First-principles data

Crystal, Symmetry, System, Functional, Change of net moment [μB]
tetragonal Lu2Ge2O7, -, "neutral vacancy on the Ge sublattice (V_Ge), Ge-rich", r²SCAN, 0.0
1:2 ordered perovskite Ba3NiNb2O9, -, "neutral vacancy on the O sublattice (V_O), Wyckoff position 6i (0.17, 0.83, 0.67), O-rich limit", r2SCAN+U, 0.0
calcite-type VBO3, R-3c, "neutral vacancy on the O sublattice (v_O), O-rich", r2SCAN+U, 0.0
SiO2, P6222, "neutral Si vacancy, Si-rich", r²SCAN, 0.0